Simulation summary

formula  functional  remark  result
Ag3Sb  DFT-r2SCAN  -  relative volume change upon formation from the pure elements -6.73 %; energy of formation ΔE$_{f}$ 16.92 kJ/mol; formation energy relative to competing phases 16.92 kJ/mol; elastic modulus (E) 53.700 GPa; modulus of hydrostatic compression 83.6 GPa; shear modulus 19.3 GPa
NiSb with 3 of 10 Sb atoms replaced by Sn  DFT-r2SCAN  -  relative volume change upon formation from the pure elements -16.8 %; energy of formation ΔE$_{f}$ -0.278 eV/atom; formation energy relative to competing phases -0.018 eV/atom
CuSn with 4 of 10 Sn atoms replaced by Al  DFT-r2SCAN  it fails the test of stability  relative volume change upon formation from the pure elements -0.39 %; energy of formation ΔE$_{f}$ -0.0348 eV/atom; formation energy relative to competing phases 0.1197 eV/atom
AgIn with 2 of 10 In atoms replaced by Al  DFT-r2SCAN  it fails the test of stability  relative volume change upon formation from the pure elements -2.59 %; energy of formation ΔE$_{f}$ 0.00466 eV/atom; formation energy relative to competing phases 0.051 eV/atom
Cu9Al4  DFT-r2SCAN  -  relative volume change upon formation from the pure elements -3.79 %; energy of formation ΔE$_{f}$ -289 kJ/mol; formation energy relative to competing phases -25 kJ/mol
PtSn4  DFT-r2SCAN  -  relative volume change upon formation from the pure elements -4.62 %; energy of formation ΔE$_{f}$ -154.90 kJ/mol; formation energy relative to competing phases -3.75 kJ/mol; elastic modulus (E) 93.900 GPa; modulus of hydrostatic compression 70.3 GPa; shear modulus 36.7 GPa
Cu9In4 with Pt on 7 of 36 Cu sites  DFT-r2SCAN  it fails the test of stability  relative volume change upon formation from the pure elements -9.23 %; energy of formation ΔE$_{f}$ -0.166 eV/atom; formation energy relative to competing phases 0.084 eV/atom
co-substituted Cu$_{10}$Sn$_{3}$ (Co on 4/20 Cu sites, Bi on 1/6 Sn sites)  DFT-r2SCAN  it fails the test of stability  relative volume change upon formation from the pure elements -9.53 %; energy of formation ΔE$_{f}$ 0.0939 eV/atom; formation energy relative to competing phases 0.1138 eV/atom
Ni3Sn2 with Pt on 6 of 12 Ni sites and Sb on 3 of 8 Sn sites  DFT-r2SCAN  it fails the test of stability  relative volume change upon formation from the pure elements -13.0 %; energy of formation ΔE$_{f}$ -0.350 eV/atom; formation energy relative to competing phases 0.089 eV/atom
PtAl with 1 of 12 Pt atoms replaced by Pd  DFT-r2SCAN  -  relative volume change upon formation from the pure elements -6.98 %; energy of formation ΔE$_{f}$ -1.10 eV/atom; formation energy relative to competing phases -0.0045 eV/atom
PdSn with 2 of 12 Sn atoms replaced by Ga  DFT-r2SCAN  -  relative volume change upon formation from the pure elements -8.30 %; energy of formation ΔE$_{f}$ -0.576 eV/atom; formation energy relative to competing phases 0.013 eV/atom
NiAl with 1 of 10 Al atoms replaced by Sn  DFT-r2SCAN  -  relative volume change upon formation from the pure elements -12.3 %; energy of formation ΔE$_{f}$ -0.597 eV/atom; formation energy relative to competing phases 0.039 eV/atom